With PET-OMat-S (machine-learned potential), we obtain for orthorhombic Co1 Ir3 La2 Ti4 (No. 38) a volume of the unit cell (20 atoms) of 393.9 Å³.

Calculations on monoclinic Be1 Cd1 Se2 (No. 8) with PET-OMAD-S (machine-learned potential) yield a volume of the unit cell (16 atoms) of 349.1 Å³ and a volume per atom of 21.82 Å³.

With PBEsol, we obtain for TaRu2P2 (P-3m1) a volume of the unit cell of 73.11 Å³ and a number of formula units Z of 1.

With PBEsol, we obtain for tetragonal Mg1 Ni8 (No. 139) a volume of the unit cell (Z = 2) of 196.3 Å³.

With r²SCAN, we obtain for orthorhombic Cu8 Ge2 La4 P5 Sb1 (No. 42) a volume of the unit cell of 1415 Å³ and a number of formula units Z of 4.

With PBEsol, we obtain for cubic Ni1 V1 (No. 221) a volume of the unit cell (2 atoms) of 23.78 Å³.

Calculations on orthorhombic Co2 Ni3 Pt1 (No. 38) with PET-OMat-S (machine-learned potential) yield a volume of the unit cell (Z = 2) of 141.2 Å³ and a volume per atom of 11.77 Å³.

Calculations on tetragonal La2 Mg1 N2 (No. 139) with r²SCAN yield a volume of the unit cell (Z = 2) of 195.1 Å³ and a volume per atom of 19.51 Å³.

Calculations on cubic Al1 Mg1 Pd1 Pt1 (No. 216) with r2SCAN+SOC yield a volume of the unit cell (Z = 4) of 236.3 Å³.

With rev-vdW-DF2, we obtain for monoclinic In1 S1 Sb1 (No. 12) a volume of the unit cell of 353.6 Å³, a number of atoms in the cell of 12 and a volume per atom of 29.47 Å³.

Calculations on tetragonal Cs1 P2 Pt2 (No. 139) with r²SCAN yield a volume of the unit cell of 245.8 Å³, a number of formula units Z of 2 and a volume per atom of 24.58 Å³.

With PET-OMAD-S (machine-learned potential), we obtain for Ge3Si3N8 (R-3m) a volume of the unit cell (hexagonal axes) of 380.9 Å³ and a number of formula units Z of 3.

With r²SCAN, we obtain for orthorhombic Ga1 Pd2 Y1 (No. 62) a volume of the unit cell of 291.2 Å³, a number of formula units Z of 4 and a volume per atom of 18.20 Å³.

Calculations on orthorhombic Hf2 Na1 O6 Sc1 (No. 38) with r²SCAN yield a volume of the unit cell (20 atoms) of 269.5 Å³.

Calculations on Cd2AlTaO6 (R3) with r²SCAN yield a volume of the unit cell (hexagonal axes) of 354.6 Å³ and a number of atoms in the cell of 30.

Calculations on CrCo2 (I4/mmm) with MEAM (force field) yield a volume of the unit cell (Z = 2) of 67.28 Å³ and a volume per atom of 11.21 Å³.